Calculated properties

Q: What does r²SCAN+rVV10 with HSE06 band edges give for a film of Rh2O3(001) (Pbcn) on HfO2(100) (P42/nmc)?
A: The valence band step from the substrate to the film is 0.89 eV and the conduction band step from the substrate to the film is -2.85 eV.

Q: What does r²SCAN+rVV10 give for a-Al26.9Ti7.5Ba5.1O60.5 (remark: a learned potential made the glass; this method failed its lab check; its conductivities tend to be low)?
A: The κ_AF at 300 K is 1.04 W/(m·K) and the thermal diffusivity coefficient at 300 K is 0.459 mm²/s.

Task: estimate the r²SCAN result for NbVCo2 (P4/mmm).
Answer: d ln M/d ln V 0.62 and B 198 GPa

Q: What does HSE give for MgSeF6 (P21/c)?
A: The theoretical E_g is 5.97 eV.

Q: What does r²SCAN give for SrPt2Si (P6222)?
A: The ħω_p,a is 2.8 eV and the ω_p (E ∥ c) is 2.7 eV.

Task: estimate the HSE result for Zn2Ga2O5 (R3m).
Answer: theoretical E_g 3.01 eV

Task: estimate the r²SCAN result for CaSc2HfO6 (R3).
Answer: bulk modulus K 165 GPa

Task: estimate the r²SCAN result for Ni5Te (P-62m).
Answer: E_f 0.09 eV/atom